DFT results

HSE06+D3(BJ) predicts that RaGa2H6 in R3m has a lowest optical phonon frequency at Γ (imaginary shown as negative) of -266.9 1/cm.
PET-MAD-S 1.6+D3(BJ) (machine-learned potential) gives orthorhombic Au₂HgSiS₂Se₂ in Fmm2, orthorhombic a lowest optical phonon frequency at Γ (imaginary shown as negative) of -31.58 1/cm.
PET-OMAD-S (machine-learned potential) gives C2GeSi7 in R3m a lowest optical phonon frequency at Γ (imaginary shown as negative) of 71.67 1/cm.
SG4 predicts that Mg2SiGeAs4 in I-4 has a lowest optical phonon frequency at Γ (imaginary shown as negative) of 61.25 1/cm.
GGA-PBEsol gives Cu3SbS4 in P-43m a lowest optical phonon frequency at Γ (imaginary shown as negative) of 71.48 1/cm.
r²SCAN predicts that tetragonal Ba₅In in P4/mmm, tetragonal (under biaxial strain of +2.4% in the (100) plane, other dimensions fixed) has a lowest optical phonon frequency at Γ (imaginary shown as negative) of 18.76 1/cm.
GGA-PBEsol gives monoclinic Cs₂LaBiTe₄ in P2/m, monoclinic a lowest optical phonon frequency at Γ (imaginary shown as negative) of 28.92 1/cm, a one-third of the trace of the high-frequency dielectric tensor of 8.199 and a static refractive index n(0) averaged over directions of 2.864.
GGA-PBEsol gives cubic LiMgHgBi in F4̄3m, cubic a lowest optical phonon frequency at Γ (imaginary shown as negative) of 59.20 1/cm.
r²SCAN gives trigonal Pb₆S₃Se₂Te in P3m1, trigonal a lowest optical phonon frequency at Γ (imaginary shown as negative) of 19.94 1/cm.
MACE-MPA-0 (machine-learned potential) predicts that LaPd6Sb in P4/mmm has a lowest optical phonon frequency at Γ (imaginary shown as negative) of 54.50 1/cm.
r²SCAN+D3(BJ) predicts that rhombohedral rubidium hexachlorozirconate in R3̄, rhombohedral has a lowest optical phonon frequency at Γ (imaginary shown as negative) of 23.96 1/cm.
PET-OMAD-S (machine-learned potential) predicts that hexagonal V₄GaC₂As in P6̄m2, hexagonal has a lowest optical phonon frequency at Γ (imaginary shown as negative) of 109.2 1/cm.
GGA-PBEsol gives orthorhombic MnGa in Cmcm, orthorhombic (+2.4% shear deformation between [100] and [010]) a lowest optical phonon frequency at Γ (imaginary shown as negative) of 71.04 1/cm.
GGA-PBEsol predicts that rhombohedral Hf₂PdAl₃ in R3̄m, rhombohedral has a lowest optical phonon frequency at Γ (imaginary shown as negative) of 107.3 1/cm, a phonon-limited in-plane resistivity ρab at room temperature of 44.03 μΩ cm, a c-axis electron-phonon resistivity at room temperature of 26.24 μΩ cm, a dimensionless electron–phonon coupling λel-ph of 0.346 and an electronic mean free path ℓ at room temperature of 4.796 nm.
SevenNet-l3i5 (machine-learned potential) gives trigonal InGa₃N₃As in P3m1, trigonal a lowest optical phonon frequency at Γ (imaginary shown as negative) of 49.58 1/cm.
GGA-PBEsol gives AlB2-type TaB2 in P6/mmm a lowest optical phonon frequency at Γ (imaginary shown as negative) of 414.3 1/cm.
PET-OMat-S (machine-learned potential) gives SiGeN2O in P1 (+0.75% biaxial strain in the (001) plane) a lowest optical phonon frequency at Γ (imaginary shown as negative) of 147.7 1/cm.
DFT-LDA predicts that hexagonal SiGe in P6̄m2, hexagonal (+2.4% shear deformation between [0001] and [112̄0]) has a lowest optical phonon frequency at Γ (imaginary shown as negative) of 61.18 1/cm.
SevenNet-0 (machine-learned potential) predicts that tetragonal Na₂Ca₂SbBi in P4mm, tetragonal has a lowest optical phonon frequency at Γ (imaginary shown as negative) of -28.99 1/cm.
rVV10 gives orthorhombic LuScTe₂BrCl in Pmm2, orthorhombic a lowest optical phonon frequency at Γ (imaginary shown as negative) of 46.94 1/cm.
GGA-PBEsol predicts that hexagonal ditungsten nitride in P6₃/mmc, hexagonal (ε_biax = +4.5% in the (101̄0) plane) has a lowest optical phonon frequency at Γ (imaginary shown as negative) of 47.31 1/cm.
optB88-vdW gives tetragonal Hg₄S₃Se in I4/mmm, tetragonal a lowest optical phonon frequency at Γ (imaginary shown as negative) of 36.19 1/cm.
N12 predicts that trigonal B₂NP in P3m1, trigonal (ε_biax = +2% in the (101̄0) plane) has a lowest optical phonon frequency at Γ (imaginary shown as negative) of 288.3 1/cm.
r²SCAN predicts that monoclinic Sr₂GeS₄ in P2₁/m, monoclinic has a lowest optical phonon frequency at Γ (imaginary shown as negative) of -49.39 1/cm, a one-third of the trace of the high-frequency dielectric tensor of 4.548 and a static refractive index n(0) averaged over directions of 2.133.